First-principles data

Tm3YS6 in R3 was studied in r²SCAN, where its calculated density equals 5.35 g/cc and its signed distance to the hull of all other phases (positive above) equals 15 meV atom⁻¹.
Sr5Mn5O13 in P4/m, No. 83 was studied in r²SCAN+U, where its calculated density equals 5.40 g/cc and its signed distance to the hull of all other phases (positive above) equals 4 meV atom⁻¹.